{"formula": "NiSi2", "sg": "Fm-3m", "xc": "PET-OMAD-S (machine-learned potential)", "VRH shear modulus G [GPa]": 49.34, "E_Hill [GPa]": 133.9, "C11 [GPa]": 215.9, "C12 [GPa]": 125.4, "C44 [GPa]": 52.27, "maximum phonon frequency at Γ (simulation cell) [cm-1]": 392.8}